DFT results

formula  symmetry  system  theory  remark  result
C₁₀H₁₄O₄Pt  P1̄, triclinic  at 1.5 GPa  mBJ  doubtful  hole effective mass (harmonic mean over directions) 2.039 m_e
Cd₆S₃Se₂Te  R3m, rhombohedral  -  r2SCAN  -  hole effective mass (harmonic mean over directions) 0.305 m_e
Cu₄Ge₂TeSSe₄  Cm, monoclinic  1 + 1 superlattice  rSCAN  doubtful: the gap is so narrow that the bands may be inverted  hole effective mass (harmonic mean over directions) 0.617 m_e
K2CaBr4  I4/mmm  on the lattice of Rb2CaBr4  rMS-RPBEl  -  hole effective mass (harmonic mean over directions) 2.697 m_e
Li3Hg2In3SeS7  P1  -  HISS  -  hole effective mass (harmonic mean over directions) 0.555 m_e; E_mix (ref. Li₃Hg₂In₃Se₈ and Li₃Hg₂In₃S₈, both P4̄) 5.202 meV atom⁻¹
VNO₂Cl₆  Cmmm, orthorhombic  -  LDA+U  doubtful  hole effective mass (harmonic mean over directions) 1.158 m_e
Ca₂Cl₃F  Pmn2₁, orthorhombic  -  r2SCAN  -  hole effective mass (harmonic mean over directions) 2.476 m_e; highest zone-center phonon frequency of the computed cell 349.8 cm^-1
Na₂Al₂SeS₃  C2, monoclinic  -  PBEsol  doubtful  hole effective mass (harmonic mean over directions) 0.699 m_e
ScHOSe  P21/m  on the lattice of LuHOSe  MS2  -  hole effective mass (harmonic mean over directions) 0.715 m_e
Mg₅OSe₄  Immm, orthorhombic  -  MS2  -  hole effective mass (harmonic mean over directions) 0.507 m_e
Ba₃Zn₃AsP₂H₃  R3, rhombohedral  -  PBEsol  -  hole effective mass (harmonic mean over directions) 1.175 m_e; polycrystalline shear modulus in the Voigt-Reuss-Hill approximation 39.68 GPa; isotropic Young's modulus in the Voigt–Reuss–Hill (VRH) scheme 96.31 GPa; C11 128.9 GPa; C12 34.02 GPa
Hg₃STe₂  P1, triclinic  -  r2SCAN  -  hole effective mass (harmonic mean over directions) 0.716 m_e
Pd₄Te₃SeBr₈  Cm, monoclinic  -  rev-vdW-DF2  -  hole effective mass (harmonic mean over directions) 0.653 m_e
Mo₂O₂ICl₇  P1, triclinic  at 1 GPa  GLLB-SC  doubtful  hole effective mass (harmonic mean over directions) 2.781 m_e
C₆H₄F₄I₂N₂  P1̄, triclinic  -  HSE06+D3  doubtful  hole effective mass (harmonic mean over directions) 1.356 m_e
C4H5F3O3  P-1  at 6 GPa  r²SCAN+D3(BJ)  doubtful  hole effective mass (harmonic mean over directions) 2.192 m_e
MgCuP  P6₃mc, hexagonal  -  rev-vdW-DF2  -  hole effective mass (harmonic mean over directions) 0.204 m_e
LaYGeMoO₈  I4̄, tetragonal  -  PBEsol  -  hole effective mass (harmonic mean over directions) 2.804 m_e; highest zone-center phonon frequency of the computed cell 865.2 cm^-1
AgZn₂AlSe₄  I4̄2m, tetragonal  -  MGGAC  -  hole effective mass (harmonic mean over directions) 0.611 m_e
MgAgGaSe₃  Cm, monoclinic  -  rMS-RPBEl  -  hole effective mass (harmonic mean over directions) 0.854 m_e
La₄GeZrO₁₀  Amm2, orthorhombic  -  rSCAN  -  hole effective mass (harmonic mean over directions) 3.339 m_e
Al₃N₂P  Cmc2₁, orthorhombic  -  HSE12s  doubtful  hole effective mass (harmonic mean over directions) 0.966 m_e
BiSbS₂O₆F₂  Pm, monoclinic  -  r2SCAN  -  hole effective mass (harmonic mean over directions) 2.770 m_e; highest zone-center phonon frequency of the computed cell 1012 cm^-1
Fr₂CsK₃Br₆  C2/m, monoclinic  -  r²SCAN+rVV10  -  hole effective mass (harmonic mean over directions) 1.389 m_e; E_mix (ref. FrKBr₂ and CsKBr₂, both R3̄m) 0.519 meV atom⁻¹
KNaSr2Br6  R3  -  r2SCAN  doubtful  hole effective mass (harmonic mean over directions) 1.368 m_e
Cd₅SSe₄  R3m, rhombohedral  -  r2SCAN  -  hole effective mass (harmonic mean over directions) 0.267 m_e
Pb₃CdSeTe₃  Amm2, orthorhombic  -  r2SCAN  -  hole effective mass (harmonic mean over directions) 0.154 m_e
LiTlHfF₆  P312, trigonal  -  r2SCAN  -  hole effective mass (harmonic mean over directions) 1.415 m_e
SnH2F2  P21  -  r²SCAN-L  -  hole effective mass (harmonic mean over directions) 1.456 m_e
C₄H₈N₂O₄  C2/m, monoclinic  +3.6% shear strain between [100] and [010]  HSE06+D3  doubtful  hole effective mass (harmonic mean over directions) 5.997 m_e
bismuth tungsten oxide (Bi₂WO₆)  C2/m, monoclinic  -  SG4  doubtful  hole effective mass (harmonic mean over directions) 1.978 m_e
alpha-krypton(II) fluoride  I4/mmm, tetragonal  at 1 GPa  HSE06+D3  doubtful  hole effective mass (harmonic mean over directions) 3.143 m_e